MS-PBEl predicts that the (110) surface of SrCaGa2 (space group Amm2) (9.1 Å film) has an electron work function of 2.87 eV. r2SCAN meta-GGA predicts that the (110) surface of Ti2NbSi6 (space group C222) (ending in Ti over 2 Si) has an electron work function of 3.33 eV. r2SCAN meta-GGA gives the (01-11) face of trigonal MgZrAs2 (space group P-3m1, No. 164) an electron work function of 4.03 eV. r2SCAN meta-GGA predicts that the (100) surface of YRhGa (space group Pnma) (ending in Y over Ga) has an electron work function of 2.80 eV. r2SCAN meta-GGA predicts that the (2 2 1) face of cubic Ti6ZnSn (space group Pm-3, No. 200) has an electron work function of 3.77 eV. r²SCAN+rVV10 gives the (10-12) surface of La2PdAs2 (space group P63/mmc) (ending in La over half a plane of Pd and As) an electron work function of 2.48 eV. SG4 predicts that the (10-10) face of trigonal Pt3SeTe5 (space group P31m, No. 157) (6.0 Å thin film) has an electron work function of 4.96 eV. DFT (PBEsol) gives the (10-10) face of hexagonal Cu4S3 (space group P6_3/m, No. 176) an electron work function of 5.87 eV. HSE06 hybrid DFT predicts that the (10-10) face of rhombohedral SrAu4CuGa2 (space group R-3m, No. 166) (3.8 Å thin film) (remark: doubtful) has an electron work function of 4.15 eV. r2SCAN meta-GGA predicts that the (21-30) surface of ThNbSi3 (space group P63/mmc) has an electron work function of 4.13 eV. r2SCAN meta-GGA predicts that the (1 1 0) face of orthorhombic Se (space group Cmcm, No. 63) (8.7 Å thin film) (remark: doubtful) has an electron work function of 4.88 eV. When Se (gray, P3121) is measured, the work function is 5.9 eV (listed as electronic, not thermal, work function). r2SCAN meta-GGA predicts that the (0 0 1) face of tetragonal Ho2CoIn8 (space group P4/mmm, No. 123) (terminated by 2 In, with HoIn beneath) has an electron work function of 4.36 eV. r2SCAN meta-GGA gives the (1 0 0) face of tetragonal NdMnGeH (space group P4/nmm, No. 129) (NdMnGeH-terminated, with NdMnGeH beneath) an electron work function of 3.34 eV. DFT (PBEsol) predicts that the (11-20) face of rhombohedral Ag4Al3 (space group R-3m, No. 166) (4.3 Å thin film) has an electron work function of 4.39 eV. r2SCAN meta-GGA gives the (1 0 1) face of tetragonal ThPt2Zn4 (space group I4/mmm, No. 139) an electron work function of 3.39 eV. r2SCAN meta-GGA gives the (1 1 8) face of tetragonal SrCdBi2 (space group I4/mmm, No. 139) an electron work function of 3.53 eV. DFT (PBEsol) gives the (001) surface of Pt5Cu6Zn (space group Immm) (5.7 Å film) an electron work function of 5.32 eV. r2SCAN meta-GGA predicts that the (1 1 0) face of cubic Pt7Cu (space group Fm-3m, No. 225) has an electron work function of 5.26 eV. r2SCAN meta-GGA gives the (0001) face of rhombohedral Ca3ScAl8 (space group R3m, No. 160) (Ca-terminated, with Al, Ca, 3 Al and Sc beneath) an electron work function of 2.76 eV. r2SCAN meta-GGA gives the (10-11) face of rhombohedral SrRu3O12 (space group R3c, No. 161) (terminated by O (out of RuO), with Ru, O, O, O, O (out of RuO), half a plane of O and RuO beneath) an electron work function of 6.23 eV. r²SCAN+rVV10 gives the (0001) face of trigonal Ni2SnSe3 (space group P-3m1, No. 164) an electron work function of 4.92 eV. r2SCAN meta-GGA predicts that the (0 1 1) face of orthorhombic Y2CuGe6 (space group Amm2, No. 38) (Ge-terminated, with Ge and Cu beneath) has an electron work function of 4.44 eV. r²SCAN+rVV10 gives the (1 0 1) face of monoclinic Tl3PbBi (space group C2/m, No. 12) an electron work function of 3.70 eV. r2SCAN meta-GGA predicts that the (2 0 -1) face of monoclinic Y3RhSi3 (space group C2/m, No. 12) (Y-terminated, with YSi beneath) has an electron work function of 2.64 eV. r2SCAN meta-GGA gives the (11-20) face of trigonal Ta7Nb2 (space group P-3m1, No. 164) (Ta7Nb2-terminated, with Ta7Nb2 beneath) an electron work function of 4.78 eV. r2SCAN meta-GGA gives the (112) surface of ZrNb3 (space group Immm) an electron work function of 4.35 eV. DFT-LDA gives the (0 0 1) face of monoclinic Rb2TcBr2I4 (space group C2/m, No. 12) (6.3 Å thin film) (remark: doubtful: a label or description may not fit the structure that was computed) an electron work function of 5.09 eV. r2SCAN meta-GGA gives the (3 1 -1) face of monoclinic Zr6Ti2Re (space group C2/m, No. 12) an electron work function of 3.85 eV. r2SCAN meta-GGA predicts that the (1 1 1) face of cubic ScPd2Pb (space group Fm-3m, No. 225) (Sc-terminated, with Pd beneath) has an electron work function of 3.06 eV. r2SCAN meta-GGA gives the (10-10) face of hexagonal La7Pd3 (space group P6_3mc, No. 186) (La-terminated, with 2 La beneath) an electron work function of 2.60 eV. r²SCAN+rVV10 predicts that the (0 1 0) face of orthorhombic antiperovskite Sr3SiO (terminated by half a plane of Sr, with O beneath) has an electron work function of 2.06 eV. r2SCAN meta-GGA predicts that the (1 0 1) face of tetragonal MgPt5As (space group P4/mmm, No. 123) (terminated by half a plane of Pt, with Pt and Pt beneath) has an electron work function of 4.90 eV.